the cubic NbO(110)/cubic YIr$_{2}$(110) interface was studied in r2SCAN+rVV10, where its work of separation equals 3.96 J/m², its shortest distance across equals 2.21 Å and its contact potential equals -1.86 eV.
Within r2SCAN+rVV10, the cubic NdSe(100)/cubic Cu(100) interface, coincidence cell 4 is found to have a work of separation of 1.75 J/m², a shortest distance across of 2.68 Å and a contact potential of -1.69 eV.